Calculated properties

## CrRh$_{2}$Ti$_{3}$ in No. 123
DFT-r2SCAN results
g(E$_{F}$): 0.64 per eV per atom

## LaMg$_{9}$Rh$_{2}$ in No. 141
DFT-r2SCAN results
g(E$_{F}$): 0.47 per eV per atom

## Nb3Rh2Pt3 in Pmmm
DFT-r2SCAN results
g(E$_{F}$): 0.64 per eV per atom

## filled skutterudite Co$_{4}$P$_{12}$Yb
DFT-r2SCAN results
g(E$_{F}$): 0.47 per eV per atom

## Cu8Au2Ge in C2/m
DFT-r2SCAN results
g(E$_{F}$): 0.31 per eV per atom

## Sc6Ir5Cu in Cmmm
DFT-r2SCAN results
g(E$_{F}$): 0.41 per eV per atom

## PtSb$_{2}$Sc$_{6}$ in No. 189
DFT-r2SCAN results
g(E$_{F}$): 0.68 per eV per atom

## C$_{2}$Cr$_{3}$Fe$_{3}$Ta$_{6}$ in No. 44
DFT-r2SCAN results
g(E$_{F}$): 0.37 per eV per atom

## In$_{3}$Pd$_{2}$Rh in No. 123
DFT-r2SCAN results
g(E$_{F}$): 0.42 per eV per atom

## CSb$_{3}$Ti$_{5}$ in No. 193
DFT-r2SCAN results
g(E$_{F}$): 0.84 per eV per atom

## BMg$_{2}$Rh$_{2}$Sr in No. 123
DFT-r2SCAN results
g(E$_{F}$): 0.45 per eV per atom

## Mg$_{5}$Sr$_{2}$Zn$_{4}$ in No. 12
DFT-r2SCAN results
g(E$_{F}$): 0.55 per eV per atom